Ga7P5Sb2 (R3m) was studied in PET-OMat-S (machine-learned potential), where its volume of the unit cell (hexagonal axes, Z = 3) equals 978.3 Å³ and its volume per atom equals 23.29 Å³.
Within DFT (r2SCAN), NiAgF3 (Pnma) is found to have a volume of the unit cell (20 atoms) of 240.8 Å³.
Au2La5C2 (Pbam) was studied in DFT (r2SCAN), where its volume of the unit cell equals 474.1 Å³ and its number of formula units Z equals 2.
Within DFT (PBE), WC-type VN (P-6m2) is found to have a volume of the unit cell (2 atoms) of 17.23 Å³ and a volume per atom of 8.616 Å³.
Cd2TeSe (P3m1) was studied in MACE-MPA-0 (machine-learned potential), where its volume of the unit cell equals 134.0 Å³ and its number of formula units Z equals 1.
braunite Mn7SiO12 was studied in DFT (r2SCAN), where its volume of the unit cell (Z = 8) equals 1667 Å³.
MgPoF6 (R-3) was studied in DFT (r2SCAN), where its volume of the unit cell (hexagonal axes, Z = 3) equals 355.7 Å³.
Within DFT (r2SCAN), CuDy2S (Cmcm) is found to have a volume of the unit cell of 339.8 Å³, a number of atoms in the cell of 16 and a volume per atom of 21.24 Å³.
Within SG4, Al3Pt4La (R-3m) is found to have a volume of the unit cell (hexagonal axes, 24 atoms) of 415.8 Å³.
NiCr2Ge (P4/mmm) was studied in DFT (PBEsol), where its volume of the unit cell (Z = 1) equals 46.06 Å³.
Pt2Pd3 (Immm) was studied in DFT (PBEsol), where its volume of the unit cell (10 atoms) equals 146.0 Å³.
Within DFT (PBE), Hf2GeSiO8 (Pmmm) is found to have a volume of the unit cell of 131.9 Å³, a number of formula units Z of 1 and a volume per atom of 11.00 Å³.